Calculated properties

| compound | space group | method | calculated energy band gap [eV] |
|---|---|---|---|
| Ac3AgCo2O9 | Cc, no. 9 | HSE06 | 1.6 |
| Ag3Ga11 | Cm, no. 8 | HSE06 | 0.0 |
| Fe2CoGa | F-43m | WC | 0.0 |
| lithium hexafluoromanganate(IV) | R3, no. 146 | r2SCAN+U | 3.8 |